r2SCAN+rVV10 predicts that the (013) surface of NiRhGe [Pnma] (no spin) has an electron work function of 4.89 eV. DFT-PBEsol predicts that a (110) slab of PdY$_2$Ge [P2$_1$/m, No. 11] (10.0 Å film) has an electron work function of 4.33 eV.